| compound | space group | method | result |
|---|---|---|---|
| LiTaO2 | P63/mmc | PBEsol | unit cell volume 75.21 Å³; number of formula units Z 2; volume per atom 9.401 Å³ |
| HfTaAl6 | P4/mmm | r²SCAN | unit cell volume 130.5 Å³; number of atoms in the cell 8 |
| ScGe (scandium monogermanide) | P21/m | r²SCAN | unit cell volume 76.40 Å³; number of atoms in the cell 4 |
| Mg6CuAl | Amm2 | PBEsol | unit cell volume (Z = 2) 311.3 Å³; volume per atom 19.46 Å³ |